We ran DFT-r2SCAN on Ti2InB2 (space group Cmmm) and found that its L* (CIELAB colour) is 74, its CIE 1976 a* coordinate is 2, its b* (CIELAB color) is 0.00 and its chroma in the CIE L*a*b* colour space is 2.
We ran DFT-r2SCAN on Ta10Ge6B (space group P-31m) and found that its maximum ρλ over the transport axes is 22.7 ×10⁻¹⁶ Ω m².
When the (001) surface of cesium titanium fluoride (CsTiF4) (space group No. 129) (top layer half a layer of Cs, then Cs) is calculated with r2SCAN+U, the surface formation energy is 0.33 J/m².
When barium copper fluoride (Ba2CuF6) (space group No. 64) is calculated with r2SCAN+U+rVV10, the formation energy per atom is -3.48 eV per atom.
When TaPdPtNi (space group P4/nmm) (1 + 1 superlattice) is calculated with SevenNet-0 (machine-learned potential), the Voigt–Reuss–Hill shear modulus is 49.01 GPa, the Young's modulus E in the Hill approximation is 136.2 GPa and the Hill-averaged Poisson ratio is 0.390.
We ran HSE06 + SOC on mobile electrons in cadmium uranium oxide (Cd2UO5) (space group No. 15) (remark: The electrons are so heavy that they may hop rather than move in bands, which the calculation assumes) and found that its thermoelectric power (TEP) at 300 K with doping of 1e+18 per cubic centimetre is -792 μV/K, its thermoelectric power (TEP) at 300 K with doping of 1e+19 per cubic centimetre is -594 μV/K, its thermoelectric power (TEP) at 300 K with doping of 1e+20 per cubic centimetre is -395 μV/K and its thermoelectric power (TEP) at 300 K with doping of 1e+21 per cubic centimetre is -191 μV/K.
We ran PET-MAD-S 1.6 (machine-learned potential) on zinc bismuth fluoride (ZnBi2F8) (space group No. 12) (remark: without LO-TO splitting) and found that its highest Γ-point phonon frequency is 524 cm⁻¹.
When Pr on Ba's site in Ba2(BO3)Br (space group P-3m1) (site 2d at 1/3 2/3 0.07) is calculated with r2SCAN with HSE06 band edges (remark: further charges may be stable), the number of unpaired electrons outside 4f shells in charge state +1 is 0.00 and the number of unpaired electrons outside 4f shells in charge state 0 is 1.